First-principles data

Q: What does RPA@r2SCAN give for HgPbSe<sub>2</sub> (space group No. 115)?
A: The formation energy per atom is -0.22 eV/atom.